BAl$_{7}$P$_{8}$ (space group #160) / GFN1-xTB (tight binding) / cell volume (hexagonal axes, Z = 3) 975.5 Å³ / volume per atom 20.32 Å³
Cs$_{2}$Hg$_{3}$Te$_{4}$ (cesium mercury telluride) (space group #72) / PBE / cell volume (Z = 4) 1478 Å³
Li-In compound Li$_{3}$In (space group #225) / PW91 / cell volume (16 atoms) 293.9 Å³
trimanganese diphosphide (space group #137) / r2SCAN / cell volume 182.9 Å³ / number of formula units Z 2